r²SCAN predicts that the (001) surface of LaPd2Al2 [P4/nmm] (ending in Al over 2 Pd and, on the other side, ending in La over Pd) has an average surface energy of the two slab faces of 1.31 J/m^2 and a tensile surface stress averaged over both faces and all in-plane directions of 1.9 N/m.
r²SCAN gives a (10$\bar{1}$0)-oriented surface of CuNi$_3$ [P$\bar{6}$m2, hexagonal] (outermost layer Ni, subsurface 2 Ni and, on the other side, outermost layer Cu, subsurface 2 Ni) an average surface energy of the two slab faces of 2.06 J/m^2 and a tensile surface stress averaged over both faces and all in-plane directions of 1.7 N/m.
r²SCAN gives the (001) surface of D022 TaNi3 [I4/mmm] (ending in 2 Ni over TaNi and, on the other side, ending in TaNi over 2 Ni) an average surface energy of the two slab faces of 2.79 J/m^2 and a tensile surface stress averaged over both faces and all in-plane directions of 2.9 N/m.
r²SCAN gives a (100)-oriented surface of AgCu$_4$Sm [F$\bar{4}$3m, cubic] (outermost layer 2 Cu, subsurface Sm and, on the other side, outermost layer Ag, subsurface 2 Cu) an average surface energy of the two slab faces of 1.45 J/m^2 and a tensile surface stress averaged over both faces and all in-plane directions of 0.8 N/m.
r2SCAN+rVV10 predicts that a (10$\bar{1}$1)-oriented surface of CaRb$_4$Br$_6$ [R$\bar{3}$c, rhombohedral] (outermost layer Br, subsurface a half-occupied layer of Rb and Rb) has an average surface energy of the two slab faces of 0.31 J/m^2, an energy of occupied surface states above the valence band maximum of 0.16 eV and a tensile surface stress averaged over both faces and all in-plane directions of -0.1 N/m.
r²SCAN gives the (10-10) surface of anti-CdI2-type Ti2O [P-3m1] (ending in Ti over Ti and, on the other side, ending in O over Ti) an average surface energy of the two slab faces of 2.45 J/m^2 and a tensile surface stress averaged over both faces and all in-plane directions of 1.2 N/m.
r²SCAN gives a (001)-oriented surface of Mn$_2$PrSi$_2$ [I4/mmm, tetragonal] (outermost layer Pr, subsurface Si and, on the other side, outermost layer Si, subsurface 2 Mn) an average surface energy of the two slab faces of 1.63 J/m^2 and a tensile surface stress averaged over both faces and all in-plane directions of 0.4 N/m.
r²SCAN predicts that a (110)-oriented surface of RuV$_8$ [I4/mmm, tetragonal] (outermost layer 3 V, subsurface 3 V and, on the other side, outermost layer V$_2$Ru, subsurface 3 V) has an average surface energy of the two slab faces of 2.76 J/m^2 and a tensile surface stress averaged over both faces and all in-plane directions of 2.4 N/m.
r²SCAN predicts that a (100)-oriented surface of Mg$_4$ScY$_5$ [P4/mmm, tetragonal] (outermost layer Sc$_{0.5}$Mg$_{1.5}$ (out of ScMg$_4$), subsurface 5 Y and, on the other side, outermost layer Sc$_{0.5}$Mg$_{2.5}$ (out of ScMg$_4$), subsurface 5 Y) has an average surface energy of the two slab faces of 1.06 J/m^2 and a tensile surface stress averaged over both faces and all in-plane directions of 1.2 N/m.
r2SCAN+rVV10 predicts that a (0001)-oriented surface of InScSe$_2$ [R3m, rhombohedral] (outermost layer a half-occupied layer of In, subsurface Se) has an average surface energy of the two slab faces of 0.24 J/m^2 and a tensile surface stress averaged over both faces and all in-plane directions of 0.2 N/m.
r²SCAN predicts that a (001)-oriented surface of Zr$_3$GeO$_8$ [I$\bar{4}$2m, tetragonal] (outermost layer 2 O, subsurface ZrGe and, on the other side, outermost layer 2 O, subsurface 2 Zr) has an average surface energy of the two slab faces of 1.34 J/m^2, an energy of occupied surface states above the valence band maximum of 0.27 eV and a tensile surface stress averaged over both faces and all in-plane directions of 3.1 N/m.
r²SCAN predicts that a (001)-oriented surface of CdBeGe$_2$As$_4$ [I$\bar{4}$, tetragonal] (outermost layer a half-occupied layer of CdGe, subsurface 2 As) has an average surface energy of the two slab faces of 0.85 J/m^2, an energy of the lowest unoccupied surface state below the CBM of 0.26 eV and a tensile surface stress averaged over both faces and all in-plane directions of 1.6 N/m.
r2SCAN+U predicts that a (101)-oriented surface of CrBaF$_4$ [I4/mcm, tetragonal] (outermost layer F, subsurface Ba and, on the other side, outermost layer F, subsurface Cr) has an average surface energy of the two slab faces of 0.53 J/m^2, an energy of occupied surface states above the valence band maximum of 0.20 eV and a tensile surface stress averaged over both faces and all in-plane directions of 0.4 N/m.
r2SCAN+U+rVV10 gives a (110)-oriented surface of CoCs$_3$Cl$_5$ [I4/mcm, tetragonal] (outermost layer Cs$_2$Cl$_2$, subsurface Cs and, on the other side, outermost layer Cs, subsurface 2 Cl) an average surface energy of the two slab faces of 0.28 J/m^2, an energy of occupied surface states above the valence band maximum of 0.32 eV and a tensile surface stress averaged over both faces and all in-plane directions of 0.1 N/m.
r²SCAN predicts that the (111) surface of half-Heusler MgPdSb [F-43m] (ending in Sb over Pd and, on the other side, ending in Mg over Pd) has an average surface energy of the two slab faces of 0.91 J/m^2 and a tensile surface stress averaged over both faces and all in-plane directions of -1.1 N/m.
r²SCAN gives a (101)-oriented surface of Pt$_2$Y$_5$Sb [I4/mcm, tetragonal] (outermost layer Y, subsurface Y and Pt and, on the other side, outermost layer Y, subsurface Pt) an average surface energy of the two slab faces of 1.16 J/m^2 and a tensile surface stress averaged over both faces and all in-plane directions of 0.5 N/m.
r2SCAN+rVV10 gives the (001) surface of La5AuSe4 [Immm] (ending in half a plane of LaSe over LaSe, LaSe and LaSe and, on the other side, ending in half a plane of LaSe over LaAu) an average surface energy of the two slab faces of 1.12 J/m^2 and a tensile surface stress averaged over both faces and all in-plane directions of 0.9 N/m.
r²SCAN gives a (10$\bar{1}$1)-oriented surface of NbHf$_2$C$_3$ [P$\bar{3}$m1, trigonal] (outermost layer Hf, subsurface C and Hf and, on the other side, outermost layer C, subsurface Nb) an average surface energy of the two slab faces of 2.84 J/m^2 and a tensile surface stress averaged over both faces and all in-plane directions of 1.3 N/m.
r²SCAN gives a (0001)-oriented surface of Ga$_4$Ti$_5$ [P6$_3$/mcm, hexagonal] (outermost layer 2 Ti (out of Ti$_2$Ga), subsurface Ti$_3$Ga$_3$ and, on the other side, outermost layer Ga (out of Ti$_2$Ga), subsurface Ti$_3$Ga$_3$) an average surface energy of the two slab faces of 1.89 J/m^2 and a tensile surface stress averaged over both faces and all in-plane directions of 1.2 N/m.
r²SCAN gives a (001)-oriented surface of FeMn$_3$B$_4$ [Pm, monoclinic] (outermost layer Fe, subsurface B and, on the other side, outermost layer Mn, subsurface B, B, Mn and Mn) an average surface energy of the two slab faces of 3.06 J/m^2 and a tensile surface stress averaged over both faces and all in-plane directions of -0.3 N/m.
r²SCAN gives a (0001)-oriented surface of AuCaSb [P6$_3$mc, hexagonal] (outermost layer Au, subsurface Sb and, on the other side, outermost layer Ca, subsurface Sb) an average surface energy of the two slab faces of 1.03 J/m^2 and a tensile surface stress averaged over both faces and all in-plane directions of -0.3 N/m.
r²SCAN predicts that a (110)-oriented surface of HfCuYS$_4$ [Imma, orthorhombic] (outermost layer a half-occupied layer of Cu, subsurface YHfS$_4$) has an average surface energy of the two slab faces of 0.53 J/m^2 and a tensile surface stress averaged over both faces and all in-plane directions of -0.1 N/m.
r²SCAN gives a (100)-oriented surface of PtCr$_3$ [Pm$\bar{3}$n, cubic] (outermost layer Cr$_2$Pt, subsurface Cr and, on the other side, outermost layer Cr, subsurface Cr$_2$Pt) an average surface energy of the two slab faces of 2.13 J/m^2 and a tensile surface stress averaged over both faces and all in-plane directions of -0.4 N/m.
r²SCAN gives a (010)-oriented surface of AlCr$_4$B$_6$ MAB phase (outermost layer Al, subsurface Cr and, on the other side, outermost layer Cr, subsurface B) an average surface energy of the two slab faces of 2.35 J/m^2 and a tensile surface stress averaged over both faces and all in-plane directions of 0.6 N/m.
r²SCAN gives a (11$\bar{2}$1)-oriented surface of Al$_2$Ag$_3$La [P6/mmm, hexagonal] (outermost layer Ag, subsurface LaAg$_2$Al$_2$ and, on the other side, outermost layer LaAg$_2$Al$_2$, subsurface Ag) an average surface energy of the two slab faces of 1.05 J/m^2 and a tensile surface stress averaged over both faces and all in-plane directions of 1.3 N/m.
r²SCAN gives a (001)-oriented surface of Sn$_2$PtPdBa [P4/nmm, tetragonal] (outermost layer a half-occupied layer of Ba, subsurface Pt and, on the other side, outermost layer a half-occupied layer of Ba, subsurface Sn) an average surface energy of the two slab faces of 0.87 J/m^2 and a tensile surface stress averaged over both faces and all in-plane directions of 0.3 N/m.
r²SCAN predicts that a (112)-oriented surface of Bi$_2$Mn$_3$Sr$_2$O$_2$ [I4/mmm, tetragonal] (outermost layer 3 Mn, subsurface Sr and, on the other side, outermost layer Sr, subsurface Bi) has an average surface energy of the two slab faces of 0.92 J/m^2 and a tensile surface stress averaged over both faces and all in-plane directions of 1.2 N/m.
r²SCAN predicts that a (110)-oriented surface of Mg$_2$B$_{24}$C [P$\bar{4}$n2, tetragonal] (outermost layer a half-occupied layer of B, subsurface Mg and, on the other side, outermost layer a half-occupied layer of B, subsurface 2 B) has an average surface energy of the two slab faces of 3.11 J/m^2 and a tensile surface stress averaged over both faces and all in-plane directions of 0.4 N/m.
r²SCAN predicts that the (001) surface plane of tetragonal double perovskite Sr2CdWO6 (O termination above 2 Sr and, on the other side, CdWO4 termination above O) has an average surface energy of the two slab faces of 1.17 J/m^2, an energy of occupied surface states above the valence band maximum of 0.56 eV and a tensile surface stress averaged over both faces and all in-plane directions of 1.3 N/m.
r²SCAN gives the (001) surface of MgCdSi2P4 [I-4] (ending in half a plane of CdSi over 2 P) an average surface energy of the two slab faces of 1.12 J/m^2, an energy of occupied surface states above the valence band maximum of 0.17 eV, an energy of the lowest unoccupied surface state below the CBM of 0.48 eV and a tensile surface stress averaged over both faces and all in-plane directions of 1.5 N/m.
r²SCAN predicts that a (10$\bar{1}$1)-oriented surface of Al$_5$Rh$_2$ [P6$_3$/mmc, hexagonal] (outermost layer Al, subsurface Al and 2 Rh and, on the other side, outermost layer Al, subsurface 2 Rh) has an average surface energy of the two slab faces of 1.78 J/m^2 and a tensile surface stress averaged over both faces and all in-plane directions of 1.5 N/m.
r²SCAN gives a (100)-oriented surface of FeMn$_2$Sr$_8$N$_8$ [C2/m, monoclinic] (outermost layer Sr, subsurface N and Sr and, on the other side, outermost layer SrN, subsurface Fe) an average surface energy of the two slab faces of 0.96 J/m^2 and a tensile surface stress averaged over both faces and all in-plane directions of 0.6 N/m.